Calculated properties

Within r2SCAN + spin-orbit coupling, mobile holes (h⁺) in 3R-MoTe2 in R3m (remark: The undoped crystal's own electrons and holes change the coefficient by 10 μV/K or more up to 10¹⁹ per cm³ at 900 K, and the second set's often at heavier doping and lower temperature too. Those values hang on the gap, and on giving electrons and holes the same relaxation time. r2SCAN usually makes a gap too narrow. HSE06 gives these bands a gap of 1.18 eV) is found to have a peak τ-scaled power factor σS²/τ at 300 K of 12 ×10¹⁰ W/(m K² s), a peak τ-scaled power factor σS²/τ at 600 K of 33 ×10¹⁰ W/(m K² s) and a peak τ-scaled power factor σS²/τ at 900 K of 53 ×10¹⁰ W/(m K² s). Within HSE06 + spin-orbit coupling, electrons in AlF3 in P4/mbm is found to have a peak τ-scaled power factor σS²/τ at 300 K of 3.1 ×10¹⁰ W/(m K² s) and a peak τ-scaled power factor σS²/τ at 600 K of 9.3 ×10¹⁰ W/(m K² s). Free carriers (electrons) in SrCuSeF in P4/nmm was studied in r2SCAN + spin-orbit coupling, where its peak τ-scaled power factor σS²/τ at 300 K equals 2.2 ×10¹⁰ W/(m K² s), its peak τ-scaled power factor σS²/τ at 600 K equals 5.9 ×10¹⁰ W/(m K² s) and its peak τ-scaled power factor σS²/τ at 900 K equals 10 ×10¹⁰ W/(m K² s). Electrons in SrLaAuO3 in Cmcm was studied in HSE06 + spin-orbit coupling, where its peak τ-scaled power factor σS²/τ at 300 K equals 12 ×10¹⁰ W/(m K² s), its peak τ-scaled power factor σS²/τ at 600 K equals 23 ×10¹⁰ W/(m K² s) and its peak τ-scaled power factor σS²/τ at 900 K equals 33 ×10¹⁰ W/(m K² s). Free carriers (electrons) in NbO(PO4) in P4/n was studied in r2SCAN + spin-orbit coupling, where its peak τ-scaled power factor σS²/τ at 300 K equals 17 ×10¹⁰ W/(m K² s), its peak τ-scaled power factor σS²/τ at 600 K equals 31 ×10¹⁰ W/(m K² s) and its peak τ-scaled power factor σS²/τ at 900 K equals 35 ×10¹⁰ W/(m K² s). Within r2SCAN+U + spin-orbit coupling, mobile holes (h⁺) in 2H delafossite AgCoO2 is found to have a peak τ-scaled power factor σS²/τ at 300 K of 43 ×10¹⁰ W/(m K² s), a peak τ-scaled power factor σS²/τ at 600 K of 68 ×10¹⁰ W/(m K² s) and a peak τ-scaled power factor σS²/τ at 900 K of 82 ×10¹⁰ W/(m K² s). Within r2SCAN + spin-orbit coupling, holes in SrC2-II in C2/c is found to have a peak τ-scaled power factor σS²/τ at 300 K of 18 ×10¹⁰ W/(m K² s), a peak τ-scaled power factor σS²/τ at 600 K of 28 ×10¹⁰ W/(m K² s) and a peak τ-scaled power factor σS²/τ at 900 K of 28 ×10¹⁰ W/(m K² s). Within r2SCAN + spin-orbit coupling, mobile holes (h⁺) in KAlF4 in P4/mmm (remark: The holes are so heavy that they may hop rather than move in bands, which the calculation assumes) is found to have a peak τ-scaled power factor σS²/τ at 300 K of 22 ×10¹⁰ W/(m K² s), a peak τ-scaled power factor σS²/τ at 600 K of 32 ×10¹⁰ W/(m K² s) and a peak τ-scaled power factor σS²/τ at 900 K of 34 ×10¹⁰ W/(m K² s). Mobile holes (h⁺) in CaLaBiTe in R3m was studied in HSE06 + spin-orbit coupling, where its peak τ-scaled power factor σS²/τ at 300 K equals 3.1 ×10¹⁰ W/(m K² s), its peak τ-scaled power factor σS²/τ at 600 K equals 10 ×10¹⁰ W/(m K² s) and its peak τ-scaled power factor σS²/τ at 900 K equals 18 ×10¹⁰ W/(m K² s). Within r2SCAN + spin-orbit coupling, electrons in Ag(C4H4N2)(NO2) in C2/c is found to have a peak relaxation-time-normalized power factor at 300 K with S at least 100 μV K⁻¹ in absolute value of 4.8 ×10¹⁰ W/(m K² s). Within HSE06 + spin-orbit coupling, electrons in LaBN2 in P-1 is found to have a peak τ-scaled power factor σS²/τ at 300 K of 8.5 ×10¹⁰ W/(m K² s), a peak τ-scaled power factor σS²/τ at 600 K of 20 ×10¹⁰ W/(m K² s) and a peak τ-scaled power factor σS²/τ at 900 K of 24 ×10¹⁰ W/(m K² s). Free carriers (electrons) in Sr3GeO5 in P4/ncc was studied in HSE06 + spin-orbit coupling, where its peak τ-scaled power factor σS²/τ at 300 K equals 2.6 ×10¹⁰ W/(m K² s), its peak τ-scaled power factor σS²/τ at 600 K equals 7.2 ×10¹⁰ W/(m K² s) and its peak τ-scaled power factor σS²/τ at 900 K equals 13 ×10¹⁰ W/(m K² s). Free carriers (electrons) in Cu2MgIn2S5 in Cm was studied in HSE06 + spin-orbit coupling, where its peak τ-scaled power factor σS²/τ at 300 K equals 1.7 ×10¹⁰ W/(m K² s), its peak τ-scaled power factor σS²/τ at 600 K equals 4.6 ×10¹⁰ W/(m K² s) and its peak τ-scaled power factor σS²/τ at 900 K equals 8.2 ×10¹⁰ W/(m K² s). Within r2SCAN + spin-orbit coupling, mobile holes (h⁺) in Cs2Al2O(PO4)2 in P-1 (remark: The holes are so heavy that they may hop rather than move in bands, which the calculation assumes) is found to have a peak τ-scaled power factor σS²/τ at 300 K of 5.4 ×10¹⁰ W/(m K² s), a peak τ-scaled power factor σS²/τ at 600 K of 6.0 ×10¹⁰ W/(m K² s) and a peak τ-scaled power factor σS²/τ at 900 K of 5.7 ×10¹⁰ W/(m K² s). Within r2SCAN + spin-orbit coupling, mobile holes (h⁺) in AgInGeSe4 in I-4 is found to have a peak relaxation-time-normalized power factor at 300 K with S at least 100 μV K⁻¹ in absolute value of 18 ×10¹⁰ W/(m K² s). Mobile holes (h⁺) in SnO in Cmce was studied in r2SCAN + spin-orbit coupling, where its peak τ-scaled power factor σS²/τ at 300 K equals 12 ×10¹⁰ W/(m K² s), its peak τ-scaled power factor σS²/τ at 600 K equals 39 ×10¹⁰ W/(m K² s) and its peak τ-scaled power factor σS²/τ at 900 K equals 69 ×10¹⁰ W/(m K² s). Free carriers (electrons) in ordered Mg0.5Hg0.5Te in Pmn2_1 was studied in r2SCAN + spin-orbit coupling, where its peak relaxation-time-normalized power factor at 900 K with S at least 100 μV K⁻¹ in absolute value equals 6.2 ×10¹⁰ W/(m K² s). Within HSE06 + spin-orbit coupling, free carriers (electrons) in Ag2BeGeSe4 in I-4 is found to have a peak τ-scaled power factor σS²/τ at 300 K of 4.2 ×10¹⁰ W/(m K² s), a peak τ-scaled power factor σS²/τ at 600 K of 13 ×10¹⁰ W/(m K² s) and a peak τ-scaled power factor σS²/τ at 900 K of 23 ×10¹⁰ W/(m K² s). Mobile holes (h⁺) in Ag3Hg2In3Te8 in P-4 was studied in HSE06 + spin-orbit coupling, where its peak τ-scaled power factor σS²/τ at 300 K equals 4.9 ×10¹⁰ W/(m K² s), its peak τ-scaled power factor σS²/τ at 600 K equals 14 ×10¹⁰ W/(m K² s) and its peak τ-scaled power factor σS²/τ at 900 K equals 24 ×10¹⁰ W/(m K² s). Free carriers (electrons) in YZn3N3 in P6_3/mmc was studied in r2SCAN + spin-orbit coupling, where its peak τ-scaled power factor σS²/τ at 300 K equals 1.6 ×10¹⁰ W/(m K² s), its peak τ-scaled power factor σS²/τ at 600 K equals 4.4 ×10¹⁰ W/(m K² s) and its peak τ-scaled power factor σS²/τ at 900 K equals 8.1 ×10¹⁰ W/(m K² s). Within HSE06 + spin-orbit coupling, electrons in BiCuSe2 in Pnma is found to have a peak τ-scaled power factor σS²/τ at 300 K of 24 ×10¹⁰ W/(m K² s), a peak τ-scaled power factor σS²/τ at 600 K of 51 ×10¹⁰ W/(m K² s) and a peak τ-scaled power factor σS²/τ at 900 K of 69 ×10¹⁰ W/(m K² s). Within r2SCAN + spin-orbit coupling, electrons in Li2ZnCl4 in Fd-3m is found to have a peak τ-scaled power factor σS²/τ at 300 K of 3.7 ×10¹⁰ W/(m K² s), a peak τ-scaled power factor σS²/τ at 600 K of 13 ×10¹⁰ W/(m K² s) and a peak τ-scaled power factor σS²/τ at 900 K of 24 ×10¹⁰ W/(m K² s). Within HSE06 + spin-orbit coupling, mobile holes (h⁺) in Ag2SnTe3 in Cmc2_1 is found to have a peak relaxation-time-normalized power factor at 300 K with S at least 100 μV K⁻¹ in absolute value of 3.8 ×10¹⁰ W/(m K² s). Holes in Sr2Mg(BO3)2 in C2/m was studied in HSE06 + spin-orbit coupling, where its peak τ-scaled power factor σS²/τ at 300 K equals 13 ×10¹⁰ W/(m K² s), its peak τ-scaled power factor σS²/τ at 600 K equals 31 ×10¹⁰ W/(m K² s) and its peak τ-scaled power factor σS²/τ at 900 K equals 43 ×10¹⁰ W/(m K² s). Within HSE06 + spin-orbit coupling, holes in SrIn2Se2S2 in Cccm is found to have a peak τ-scaled power factor σS²/τ at 300 K of 10 ×10¹⁰ W/(m K² s), a peak τ-scaled power factor σS²/τ at 600 K of 24 ×10¹⁰ W/(m K² s) and a peak τ-scaled power factor σS²/τ at 900 K of 34 ×10¹⁰ W/(m K² s). Free carriers (electrons) in Lu4Zr3O12 in P-1 was studied in HSE06 + spin-orbit coupling, where its peak τ-scaled power factor σS²/τ at 300 K equals 6.8 ×10¹⁰ W/(m K² s), its peak τ-scaled power factor σS²/τ at 600 K equals 14 ×10¹⁰ W/(m K² s) and its peak τ-scaled power factor σS²/τ at 900 K equals 17 ×10¹⁰ W/(m K² s). Free carriers (electrons) in Cu2CdSiSe3S in Cm was studied in HSE06 + spin-orbit coupling, where its peak relaxation-time-normalized power factor at 900 K with S at least 100 μV K⁻¹ in absolute value equals 8.2 ×10¹⁰ W/(m K² s). Within r2SCAN + spin-orbit coupling, holes in Mg2AlSbO6 in R3 is found to have a peak τ-scaled power factor σS²/τ at 300 K of 20 ×10¹⁰ W/(m K² s), a peak τ-scaled power factor σS²/τ at 600 K of 37 ×10¹⁰ W/(m K² s) and a peak τ-scaled power factor σS²/τ at 900 K of 42 ×10¹⁰ W/(m K² s). Within HSE06 + spin-orbit coupling, mobile holes (h⁺) in Sr4Bi2S in Cmce is found to have a peak τ-scaled power factor σS²/τ at 300 K of 3.3 ×10¹⁰ W/(m K² s), a peak τ-scaled power factor σS²/τ at 600 K of 9.6 ×10¹⁰ W/(m K² s) and a peak τ-scaled power factor σS²/τ at 900 K of 14 ×10¹⁰ W/(m K² s). Within HSE06 + spin-orbit coupling, free carriers (electrons) in WGe2 in I4/mmm is found to have a peak τ-scaled power factor σS²/τ at 300 K of 7.3 ×10¹⁰ W/(m K² s), a peak τ-scaled power factor σS²/τ at 600 K of 21 ×10¹⁰ W/(m K² s) and a peak τ-scaled power factor σS²/τ at 900 K of 34 ×10¹⁰ W/(m K² s). Free carriers (electrons) in Ca6Ge2O in Fm-3m was studied in HSE06 + spin-orbit coupling, where its peak relaxation-time-normalized power factor at 300 K with S at least 100 μV K⁻¹ in absolute value equals 5.0 ×10¹⁰ W/(m K² s) and its peak relaxation-time-normalized power factor at 600 K with S at least 100 μV K⁻¹ in absolute value equals 12 ×10¹⁰ W/(m K² s). Free carriers (electrons) in BaSn2S5 in Pccn was studied in r2SCAN + spin-orbit coupling, where its peak τ-scaled power factor σS²/τ at 300 K equals 5.4 ×10¹⁰ W/(m K² s), its peak τ-scaled power factor σS²/τ at 600 K equals 11 ×10¹⁰ W/(m K² s) and its peak τ-scaled power factor σS²/τ at 900 K equals 14 ×10¹⁰ W/(m K² s).